DFT results

Crystal, Functional, Remark, Result
"a-In2O3–SnO2–Ga2O3 (39.6 mol% In2O3, 50.7 mol% SnO2, 9.7 mol% Ga2O3)", r2SCAN+rVV10, a learned potential made the glass, harmonic vibrational heat capacity per unit mass at 500 K 0.438 J/g·K; harmonic vibrational heat capacity per unit mass at 600 K 0.451 J/g·K
a-(HfO2)0.565(ZrO2)0.305(Al2O3)0.073(Nb2O5)0.056, r2SCAN+rVV10, a learned potential made the glass, harmonic vibrational heat capacity per unit mass at 100 K 0.137 J/g·K; harmonic vibrational heat capacity per unit mass at 150 K 0.211 J/g·K; harmonic vibrational heat capacity per unit mass at 200 K 0.270 J/g·K; harmonic vibrational heat capacity per unit mass at 250 K 0.315 J/g·K; harmonic vibrational heat capacity per unit mass at 300 K 0.348 J/g·K; harmonic vibrational heat capacity per unit mass at 400 K 0.391 J/g·K
a-(SiO2)0.857(B2O3)0.143, r2SCAN+rVV10, a learned potential made the glass; the cells have voids, harmonic vibrational heat capacity per unit mass at 500 K 1.01 J/g·K; harmonic vibrational heat capacity per unit mass at 600 K 1.09 J/g·K
amorphous Fe62Nb12B26 alloy (at.%), r²SCAN, a learned potential made the glass, harmonic vibrational heat capacity per unit mass at 500 K 0.479 J/g·K; harmonic vibrational heat capacity per unit mass at 600 K 0.489 J/g·K
a-Ge41As28Te31 (at.%), r2SCAN+rVV10, a learned potential made the glass, harmonic vibrational heat capacity per unit mass at 500 K 0.272 J/g·K; harmonic vibrational heat capacity per unit mass at 600 K 0.273 J/g·K
a-(SnO2)0.708(Ga2O3)0.124(ZnO)0.169, r2SCAN+rVV10, a learned potential made the glass, harmonic vibrational heat capacity per unit mass at 500 K 0.477 J/g·K; harmonic vibrational heat capacity per unit mass at 600 K 0.493 J/g·K
"a-B43C28N29 (at.%, density 3.231 g/cm³)", r2SCAN+rVV10, a learned potential made the glass; the glass is under strong stress, harmonic vibrational heat capacity per unit mass at 500 K 1.31 J/g·K; harmonic vibrational heat capacity per unit mass at 600 K 1.48 J/g·K
amorphous Sb35As29S36, r2SCAN+rVV10, a learned potential made the glass, harmonic vibrational heat capacity per unit mass at 500 K 0.321 J/g·K; harmonic vibrational heat capacity per unit mass at 600 K 0.323 J/g·K
amorphous Ge24As7Se40Te29, r2SCAN+rVV10, a learned potential made the glass, harmonic vibrational heat capacity per unit mass at 100 K 0.197 J/g·K; harmonic vibrational heat capacity per unit mass at 150 K 0.231 J/g·K; harmonic vibrational heat capacity per unit mass at 200 K 0.247 J/g·K; harmonic vibrational heat capacity per unit mass at 250 K 0.256 J/g·K; harmonic vibrational heat capacity per unit mass at 300 K 0.261 J/g·K; harmonic vibrational heat capacity per unit mass at 400 K 0.266 J/g·K
a-C61Si39 (density 2.719 g/cm³), r2SCAN+rVV10, a learned potential made the glass, harmonic vibrational heat capacity per unit mass at 100 K 0.159 J/g·K; harmonic vibrational heat capacity per unit mass at 150 K 0.331 J/g·K; harmonic vibrational heat capacity per unit mass at 200 K 0.498 J/g·K; harmonic vibrational heat capacity per unit mass at 250 K 0.644 J/g·K; harmonic vibrational heat capacity per unit mass at 300 K 0.765 J/g·K; harmonic vibrational heat capacity per unit mass at 400 K 0.942 J/g·K
a-Ge13Si18Te22Se47 (at.%), r2SCAN+rVV10, a learned potential made the glass, harmonic vibrational heat capacity per unit mass at 500 K 0.303 J/g·K; harmonic vibrational heat capacity per unit mass at 600 K 0.306 J/g·K
a-Si0.88Zr0.12O0.88N0.75, r2SCAN+rVV10, a learned potential made the glass, harmonic vibrational heat capacity per unit mass at 100 K 0.193 J/g·K; harmonic vibrational heat capacity per unit mass at 150 K 0.330 J/g·K; harmonic vibrational heat capacity per unit mass at 200 K 0.451 J/g·K; harmonic vibrational heat capacity per unit mass at 250 K 0.555 J/g·K; harmonic vibrational heat capacity per unit mass at 300 K 0.642 J/g·K; harmonic vibrational heat capacity per unit mass at 400 K 0.772 J/g·K
a-B0.64Si0.19Al0.17O0.64N0.64, r2SCAN+rVV10, a learned potential made the glass, harmonic vibrational heat capacity per unit mass at 100 K 0.238 J/g·K; harmonic vibrational heat capacity per unit mass at 150 K 0.403 J/g·K; harmonic vibrational heat capacity per unit mass at 200 K 0.555 J/g·K; harmonic vibrational heat capacity per unit mass at 250 K 0.692 J/g·K; harmonic vibrational heat capacity per unit mass at 300 K 0.812 J/g·K; harmonic vibrational heat capacity per unit mass at 400 K 1.00 J/g·K
amorphous Si90N10 at 2.528 g/cm³, r2SCAN+rVV10, a learned potential made the glass, harmonic vibrational heat capacity per unit mass at 100 K 0.281 J/g·K; harmonic vibrational heat capacity per unit mass at 150 K 0.442 J/g·K; harmonic vibrational heat capacity per unit mass at 200 K 0.566 J/g·K; harmonic vibrational heat capacity per unit mass at 250 K 0.654 J/g·K; harmonic vibrational heat capacity per unit mass at 300 K 0.717 J/g·K; harmonic vibrational heat capacity per unit mass at 400 K 0.796 J/g·K
a-(SnO2)0.452(SiO2)0.258(ZrO2)0.215(In2O3)0.075, r2SCAN+rVV10, a learned potential made the glass, harmonic vibrational heat capacity per unit mass at 100 K 0.172 J/g·K; harmonic vibrational heat capacity per unit mass at 150 K 0.262 J/g·K; harmonic vibrational heat capacity per unit mass at 200 K 0.333 J/g·K; harmonic vibrational heat capacity per unit mass at 250 K 0.388 J/g·K; harmonic vibrational heat capacity per unit mass at 300 K 0.430 J/g·K; harmonic vibrational heat capacity per unit mass at 400 K 0.487 J/g·K
a-(SiO2)0.698(Al2O3)0.183(CaO)0.118, r2SCAN+rVV10, a learned potential made the glass, harmonic vibrational heat capacity per unit mass at 100 K 0.268 J/g·K; harmonic vibrational heat capacity per unit mass at 150 K 0.423 J/g·K; harmonic vibrational heat capacity per unit mass at 200 K 0.552 J/g·K; harmonic vibrational heat capacity per unit mass at 250 K 0.659 J/g·K; harmonic vibrational heat capacity per unit mass at 300 K 0.747 J/g·K; harmonic vibrational heat capacity per unit mass at 400 K 0.879 J/g·K